1. Cu₂Al₂TeS₃ in C2, no. 5: HSE unit cell volume 330.9 Å³, number of formula units Z 2
2. TiPd₂ in I4/mmm, no. 139: OFR2 unit cell volume 89.93 Å³, number of formula units Z 2, volume per atom 14.99 Å³
3. PbVCSn in P3m1, no. 156: GGA-PBEsol unit cell volume (Z = 1) 80.47 Å³
4. CdAlSbS in R3m: GGA-PBEsol unit cell volume (hexagonal axes, 12 atoms) 323.1 Å³
5. Ta₃MoCo₂Cu₂ in P4mm, no. 99: r²SCAN unit cell volume 114.6 Å³, number of atoms in the cell 8
6. Pb3Se2Te in P-3m1: r²SCAN unit cell volume 185.9 Å³, number of atoms in the cell 6
7. CuNb2Sb3 in P-4m2: HSE unit cell volume (6 atoms) 117.3 Å³
8. Ca₄La₃Au₃ in P6₃mc, no. 186: r²SCAN unit cell volume (Z = 2) 630.0 Å³
9. Ba2Lu2O5 in P4/mmm: r²SCAN+SOC unit cell volume 154.3 Å³, number of formula units Z 1
10. ordered WS₁.₅Te₀.₅ in P3m1, no. 156: LDA unit cell volume 112.4 Å³, number of atoms in the cell 6
11. bct silicon in I4/mmm, no. 139: GGA-PBEsol unit cell volume 171.9 Å³, number of atoms in the cell 8
12. Zr2Nb2Zn in I4/mmm: PET-OMAD-S (machine-learned potential) unit cell volume 186.1 Å³, number of formula units Z 2
13. Ca₄S₃Se in P4/mmm, no. 123: GGA-PBEsol unit cell volume 185.3 Å³, number of formula units Z 1
14. HfS₂ (hafnium disulfide) in Pca2₁, no. 29: TPSS unit cell volume 236.3 Å³, number of atoms in the cell 12, volume per atom 19.69 Å³
15. GeSiC in P3m1, no. 156: PET-OMAD-S (machine-learned potential) unit cell volume 83.84 Å³, number of formula units Z 2
16. TaAlCo₃Cu in R3m, no. 160: GGA-PBEsol unit cell volume (hexagonal axes) 218.7 Å³, number of formula units Z 3
17. TiVNb2O8 in Immm: HSE unit cell volume 263.8 Å³, number of formula units Z 2
18. AlBN₂ in P-4m2, no. 115: HSE unit cell volume (8 atoms) 63.59 Å³
19. NbWO₅ in I4mm, no. 107: GGA-PBE unit cell volume (14 atoms) 261.0 Å³
20. HgZn₆Te₇ in I-4m2, no. 119: GGA-PBEsol unit cell volume (28 atoms) 807.9 Å³
21. ordered ScSe₀.₅S₀.₅ in P6₃/mmc, no. 194: HSE unit cell volume 149.3 Å³, number of atoms in the cell 8
22. HgBe₃S₂Se₂ in Pmm2, no. 25: PET-OMAD-S (machine-learned potential) unit cell volume (8 atoms) 143.2 Å³
23. Ba₂CaAu in P4/mmm, no. 123: LDA unit cell volume 144.1 Å³, number of atoms in the cell 4
24. SrHfBiSb₅ in P4/mmm, no. 123: PET-OMat-S (machine-learned potential) unit cell volume 223.6 Å³, number of formula units Z 1, volume per atom 27.95 Å³
25. Sr₅Mg in P-62m, no. 189: MACE-MPA-0 (machine-learned potential) unit cell volume (Z = 1) 290.2 Å³
26. PbTaNbO₆ in Cm, no. 8: LDA unit cell volume (Z = 2) 258.1 Å³, volume per atom 14.34 Å³
27. NaBe₄As₃ in P4/mmm, no. 123: GGA-PBEsol unit cell volume (8 atoms) 129.2 Å³, volume per atom 16.15 Å³
28. Cd₅SSe₂Te₂ in Cm, no. 8: GGA-PBE unit cell volume (20 atoms) 628.2 Å³, volume per atom 31.41 Å³
29. palmierite-type Ba3Nb2O8 in R-3m: r²SCAN unit cell volume (hexagonal axes, 39 atoms) 679.8 Å³
30. Sc₃Pd₄Ge₄ in Immm, no. 71: r²SCAN+rVV10 unit cell volume (Z = 2) 372.2 Å³
31. MgVAsO6 in Cm: GGA-PBEsol unit cell volume 223.9 Å³, number of atoms in the cell 18
32. K4NiGe4 in I-4: r²SCAN unit cell volume (Z = 2) 615.6 Å³